First-principles data

ordered K0.5Na0.5ZnAs (P-3m1) (keeping the KNaZn2P2 lattice) was studied in LDA (VWN), where its computed smallest direct gap equals 0.521 eV.
C8H20NiO8 (P-1) was studied in r2SCAN+rVV10, where its bulk modulus equals 26 GPa.
Cs4NaPa3Se8 (R-3m) was studied in r2SCAN+rVV10, where its mean Bader charge (Cs) equals 0.77 e, its mean Bader charge (Na) equals 0.86 e, its mean Bader charge (Pa) equals 2.05 e and its mean Bader charge (Se) equals -1.26 e.
Within SevenNet-l3i5 (machine-learned potential), CoCu2Ni (P-6m2) is found to have an elastic constant C44 of 44.80 GPa and a Poisson's ratio (Hill average) of 0.356.
Within DFT-HSE06, Ir3Si7(211) (Im-3m) (top layer 2 Si, then Ir3Si3, from the bulk band edges) is found to have a surface ionization energy of 4.6 eV.
BaMg2O8P2 (R-3) was studied in DFT-r2SCAN, where its mean electron effective mass equals 0.44 m_e.
S3Sr(100) (Aea2) (t_film = 10.1 Å) was studied in DFT-PBEsol, where its surface electron affinity equals 3.5 eV.
alluaudite-type H2Mn3NaO12P3 was studied in r2SCAN+U, where its bulk over shear modulus equals 2.35, its longitudinal sound speed equals 6.66 km/s, its transverse sound speed equals 3.47 km/s, its mean sound speed equals 3.88 km/s, its Debye temperature equals 521 K and its minimum lattice thermal conductivity equals 1.5 W/(m K).
NpO6PaSr2 (P2_1/c) was studied in r2SCAN+U, where its energy above hull equals 2 meV/atom and its density equals 7.52 g/cm³.
A F atom occupying a S lattice site (F_S) in Ba3S5Ti (I4/mcm) (Wyckoff 4c, x = 0, y = 0, z = 0, in the chemical potential limit that most favors the defect) was studied in r2SCAN+rVV10 with HSE06 band edges, where its formation energy with Fermi level in mid gap equals 0.15 eV.
Within DFT-r2SCAN, AlCaCuGe2 (I-4m2) is found to have an absorption of a small sphere in water (400 to 700 nm) of 9.0 μm²/μm³ and an absorption of a small sphere in water (700 to 1350 nm) of 6.4 μm²/μm³.
Within DFT-PBEsol, Si2Sr3Zn4 (C2/m) is found to have a formation energy of -0.3 eV/atom.
Within r2SCAN+rVV10, GeSbSe (Pnna) is found to have a shear modulus of 12 GPa and a Young's modulus of 31 GPa.
Within PBEsol + SOC, MgRu4Ta3 (I4/mmm) is found to have a phonon-limited resistivity at 300 K of 46 μΩ cm.
GdRhSi2Tc (I-4m2) was studied in DFT-r2SCAN, where its permittivity at 633 nm (ε1) equals 3.4 and its permittivity at 633 nm (ε2) equals 22.
Within r2SCAN with HSE06 band edges, a S atom occupying a P lattice site (S_P) in BaP10Si7 (P1) (1a site at x = 0.54, y = 0.17, z = 0.91, growth conditions giving the lowest defect formation energy) is found to have a formation energy with Fermi level at valence band top (charge +1) of -0.57 eV and a formation energy with Fermi level at valence band top (charge 0) of 0.78 eV.